Computed values

Li₂NbOF₅ [C2] | DFT (r2SCAN) | nearest neighbours (Nb–O): 1.76 Å | nearest neighbours (Li–F): 1.85 Å
C₁₄H₁₀CdN₆S₂ [P1̄] | r2SCAN+rVV10 | elastic constant (C11): 48.9 GPa | elastic constant (C12): 14.5 GPa | elastic constant (C13): 9.3 GPa | elastic constant (C22): 16.5 GPa | elastic constant (C23): 7.4 GPa | elastic constant (C33): 33.5 GPa
CoGaRhO4 [P4122] | r2SCAN+U | Curie Weiss temperature: -31 K
a-Ta₀.₇₉Cu₀.₁₅Ti₀.₀₆ | DFT (r2SCAN) (remark: a learned potential made the glass; some cells are partly ordered) | harmonic heat capacity (500 K): 0.158 J/(g K) | harmonic heat capacity (600 K): 0.159 J/(g K)
PdWS₂Se₂ [C2/m] | rVV10 | calculated band gap: 0.00 eV
TbCo₄B [P6/mmm] | DFT (r2SCAN) | bulk modulus: 167 GPa
ordered Mg₀.₇₅Zn₂.₂₅As₂ [I2₁2₁2₁] | r2SCAN+rVV10 | bulk modulus: 64 GPa
Ti2NbAl3 [Cmmm] | DFT (LDA) | formation energy: -0.40 eV/atom
Na₂Li(NH₂)₃ [P4₂/m], hydrogen vacancy defect, Wyck. 8k, x/a = 0.24, y/b = 0.31, z/c = 0.43 | r2SCAN with HSE06 band edges | transition level above valence band (0/-1): 2.19 eV | transition level below conduction band (0/-1): 1.80 eV
ScMnSi, slab cut parallel to the (100) plane, about 8 Å thick, orientation given in the ordered crystal's axes, with chromium in place of the outermost manganese | DFT (r2SCAN) | magnetic moment: 0.94 μB/atom
Fe₃GaSi₂ [P2₁2₁2₁] | r2SCAN+rVV10 | formation energy: -0.18 eV/atom
ordered GaBiSe₀.₅S₀.₅ [P2/m], superlattice, 2/2 stacking | HSE06+D3 | density: 6.475 g/cm³ | mean distance to the nearest neighbour: 2.504 Å | lattice constant a: 7.561 Å | lattice constant b: 3.932 Å | lattice constant c: 11.93 Å | β of the conventional cell: 104.8 °
LaMgNi8B2 [P6/mmm], (21-30) surface, no spin | DFT (r2SCAN) | surface energy: 2.14 J/m2
Pb₃SnSe₃S [Cm] | HISS (remark: doubtful: the cells may differ in a second way, such as a distortion that only some of them made, so their differences needn't come from the stated change) | electron effective mass: 0.17 m_e
LiIn₂NbO₆ [R3] | DFT (r2SCAN) | electron effective mass: 0.49 m_e
CaMg₂Se₃ [Immm] | DFT (PBEsol) | formation energy: -1.50 eV/atom